## FeNi<sub>2</sub>Co (P4/mmm)
PBE results
unit cell volume: 44.38 Å³
number of formula units Z: 1

## Ga2PSb (P-4m2)
SevenNet-l3i5 (machine-learned potential) results
unit cell volume: 99.75 Å³
number of formula units Z: 1

## smithsonite (ZnCO<sub>3</sub>)
PET-MAD-S 1.6 (machine-learned potential) results
unit cell volume (hexagonal axes): 280.1 Å³
number of formula units Z: 6

## zincblende GaN
r2SCAN results
unit cell volume (Z = 4): 91.36 Å³

## Ga2Al2N3P (Pmm2)
PET-OMAD-S (machine-learned potential) results
unit cell volume: 102.2 Å³
number of formula units Z: 1
volume per atom: 12.77 Å³

## YOI (P4/nmm)
vdW-DF3-opt2 results
unit cell volume: 140.2 Å³
number of formula units Z: 2

## Ca<sub>2</sub>PCl (R-3m)
PBEsol results
unit cell volume (hexagonal axes, 12 atoms): 295.6 Å³

## MoTaHfC<sub>3</sub> (C2/c)
optB88-vdW results
unit cell volume: 272.9 Å³
number of formula units Z: 4